Computed values

C26H10N4Te4 (P-1, triclinic) by rVV10 => unit cell volume (Z = 1) 597.3 Å³
gallium antimonide by mBEEF => unit cell volume (8 atoms) 233.8 Å³
CsK4F5 (C2/m, monoclinic) by PET-MAD-S 1.6+D3(BJ) (machine-learned potential) => unit cell volume 400.7 Å³, number of formula units Z 2
Cu7Ag (Fm-3m) by EAM (force field) => unit cell volume 405.3 Å³, number of formula units Z 4
NiC2N2SeS (Cm, monoclinic) by rVV10 => unit cell volume (14 atoms) 235.3 Å³
Mg5Sc4 (I4/mmm, tetragonal) by r2SCAN meta-GGA => unit cell volume 423.3 Å³, number of formula units Z 2
Dy5Tl3 (I4/mcm) by r2SCAN meta-GGA => unit cell volume 916.2 Å³, number of formula units Z 4
rhombohedral antimony by DFT (PBE) => unit cell volume (hexagonal axes) 191.2 Å³, number of atoms in the cell 6